Simulation summary

Formula	Space group	Case	Functional	Remark	Result	expt.
La2Ni3CuAs4	P-4m2	-	r²SCAN	-	plasma frequency 3.28 eV; rms Fermi velocity 4.52 ×10⁵ m/s; resistivity times mean free path 22.2 ×10⁻¹⁶ Ω m²; lowest plasma frequency 2.63 eV; highest plasma frequency 3.56 eV; resistivity times mean free path along best axis 18.8 ×10⁻¹⁶ Ω m²	-
C₂MgO₆Sr	R3̄	-	r2SCAN shifted to the HSE06 gap	-	refractive index at 589 nm (across c) 1.69; refractive index at 589 nm (along c) 1.52	-
VZn5	Cmmm	-	r²SCAN	-	lowest optical phonon at the zone centre (negative if imaginary) 123.2 cm⁻¹	-
C2H6CoO6	P21/c	-	r2SCAN+U+rVV10	-	electrons per atom (filled shells, Co 3d) 7.2; band centre from the valence band top (filled shells, Co 3d) -2.05 eV; electrons per atom (filled shells, H 1s) 0.5; band centre from the valence band top (filled shells, H 1s) -6.84 eV; electrons per atom (filled shells, C 2p) 2.0; band centre from the valence band top (filled shells, C 2p) -6.57 eV	-
monoclinic HfO₂	-	pair made of a substitutional Si impurity at the Hf site and a substitutional N impurity at the O site (SiHf–NO)	HSE	N_O–Si_Hf(+4) has rearranged away from the named sites	net spin moment (charge +4) 1 μB	-
CaScIn2	Fm-3m	-	r²SCAN	-	permittivity at 633 nm (ε1) 6.7; permittivity at 633 nm (ε2) 21	-
YMnO3	P63cm	-	MS2	in its own antiferromagnetic order	net magnetic moment 0.00 μB/atom	YMnO3 (hexagonal, P63cm): saturation moment per atom 0.04 μB (in a saturating field, average per Mn over oxygen-deficient strained film on Al2O3 with coexisting ferromagnetic and antiferromagnetic regions, SQUID magnetometry)
AsRh₆Zn₅	Immm	-	r²SCAN	-	plasma frequency 5.04 eV; rms Fermi velocity 6.67 ×10⁵ m/s; resistivity times mean free path 13.6 ×10⁻¹⁶ Ω m²; lowest plasma frequency 4.69 eV; highest plasma frequency 5.29 eV; resistivity times mean free path along best axis 12.8 ×10⁻¹⁶ Ω m²	-
Ba₂Bi₂In₁₅	R3̄m	-	r²SCAN	-	width of hyperbolic range 0.00 eV; mean interband ε2 from 800 to 2500 nm 79	-
K₂Pt₃Se₆Sn	P3̄m1	-	QSGW	-	calculated band gap 2.69 eV	-
CaAu3Si2	C2/m	-	r²SCAN	-	nearest neighbours (Si–Si) 2.32 Å; nearest neighbours (Au–Si) 2.40 Å; nearest neighbours (Ca–Au) 3.08 Å	-
Br₃Ga	P2₁/c	-	r2SCAN+rVV10 shifted to the HSE06 gap	-	refractive index at 589 nm (along b) 1.92; refractive index at 589 nm (at 6° from c) 1.93; refractive index at 589 nm (nearly perpendicular to the bc plane) 1.94	-
CaHf4N5	R-3m	-	r²SCAN	-	daylight through a 10 nm film 79 %; width of hyperbolic range 0.09 eV; mean interband ε2 from 800 to 2500 nm 28	-
K₂O₆PaPt	Fm3̄m	-	r²SCAN	-	highest NQR line (O) 1.90 MHz	-
AuIn₂Ti	P4/mmm	-	optB88-vdW	-	lowest optical phonon at the zone centre (negative if imaginary) 48.68 cm⁻¹	-
Nb₂PS₁₀	P2₁2₁2	substitutional As impurity at the S site (AsS), growth environment most conducive to this defect, lattice site 4c (0.17, 0.11, 0.6)	r2SCAN+rVV10 with HSE06 band edges	-	formation energy with Fermi level at valence band top (charge +1) 1.07 eV; formation energy with Fermi level at valence band top (charge 0) 1.37 eV; formation energy with Fermi level at valence band top (charge -1) 2.60 eV	-
AsCu₃S₄	P4̄3m	+2% biaxial strain parallel to (111)	GGA-PBEsol	-	density of states within about 0.2 eV of the Fermi level 0.362 states/eV per atom; energy relative to the unstrained cell 5.988 meV/atom; mean in-plane stress, positive in tension 2.681 GPa	-
UIrSi	Pnma	-	r²SCAN	-	electrons per atom (filled shells, U 6d) 2.8; band centre from the Fermi level (filled shells, U 6d) -3.49 eV; electrons per atom (filled shells, U 5f) 2.9; band centre from the Fermi level (filled shells, U 5f) -1.00 eV; electrons per atom (filled shells, Ir 5d) 7.8; band centre from the Fermi level (filled shells, Ir 5d) -3.46 eV	-
Ho3ReB7	Cmcm	-	r²SCAN	-	density 9.79 g/cm³	-
F₆GdK₃	P2₁/c	-	PBE0	-	volume 19.4 Å³/atom	-
BaO₆SnTe	P3̄1c	for T = 300 K	r²SCAN	-	cubic forces at classical thermal displacements percent of harmonic 13; four phonon percent of heat carrying phonons scattering 7; tunnelling percent of conductivity 4	-
OPRuY	P4/nmm	-0.5% biaxial strain parallel to (001)	r²SCAN	-	lattice constant a 3.945 Å; lattice constant c 7.978 Å; density 6.338 g/cm³; mean distance to the nearest neighbour 2.275 Å; shortest distance from Ru to its first shell of neighbours 2.306 Å; longest distance from Ru to its first shell of neighbours 2.306 Å	-
Y4Ru3Pt	Pmmm	-	r²SCAN	-	states at the Fermi level 0.47 per eV per atom	-
BiLi₂O₆Sb	R3	-	r²SCAN	-	density 6.15 g/cm³; energy above competing phases 48 meV/atom; cohesive energy 4.03 eV/atom	-
Ag₃Ta	P6̄m2	-	HSE	doubtful: it includes the strain energy of another functional's geometry	formation energy 0.21 eV/atom	-
Ga₂SiTe	I4̄2d	-	PET-OMAD-S (machine-learned potential)	-	bulk modulus 52 GPa	-
trigonal CaZn₂As₂(101̄1)/hexagonal zinc oxide (101̄0) heterointerface	-	-	r2SCAN+rVV10 with HSE06 band edges	-	valence offset (film less substrate) 2.55 eV; conduction offset (film less substrate) 1.24 eV	-
AgBr₆CeRb	P3̄1c	-	r2SCAN+rVV10 shifted to the HSE06 gap	-	calculated onset above band gap 0.09 eV; onset of direct absorption at 10 per μm 2.02 eV; direct absorption at 589 nm 25 per μm; efficiency of an ideal solar cell 0.5 μm thick by direct absorption 16.3 %	-
Ca2PdAu	Fm-3m	-	SOGGA	-	density of states within about 0.2 eV of the Fermi level 0.464 states/eV per atom; mean Fermi velocity 6.939 10⁵ m/s	-
Hg₄N₆O₁₉Pb₂	Fd3̄m	-	r2SCAN shifted to the HSE06 gap	-	onset of direct absorption at 10 per μm 4.26 eV; direct absorption at 589 nm 0.00 per μm; efficiency of an ideal solar cell 0.5 μm thick by direct absorption 0.4 %	-
C₁₀H₁₁CoNO₈	P2₁	-	r2SCAN+rVV10	-	net magnetic moment 0.00 μB/atom	-
AsBiCaO₆	P312	-	QSGW	-	calculated band gap 4.63 eV	-